Simulation summary

* MgCsI3 (Pm-3m, no. 221): rev-vdW-DF2 magnetic moment per atom 0.0 μB/atom
* V2NiTe2O10 (P-1, no. 2): r²SCAN+U magnetic moment per atom 0.0 μB/atom
* Co2Gd (Fd-3m, no. 227): r²SCAN magnetic moment per atom 1.7 μB/atom; vs lab value: saturation moment per atom = 1.6 μB (MgCu2 type)
* LaLiF4 (I-4, no. 82): r²SCAN magnetic moment per atom 0.0 μB/atom
* Ti2CSb (P6_3/mmc, no. 194): r²SCAN magnetic moment per atom 0.0 μB/atom
* CdCu2B2O6 (P2_1/c, no. 14): r²SCAN magnetic moment per atom 0.0 μB/atom
* AlNaK2As2O6 (P-3m1, no. 164): r²SCAN magnetic moment per atom 0.0 μB/atom
* CdCuSc (P-62m, no. 189): PBEsol magnetic moment per atom 0.0 μB/atom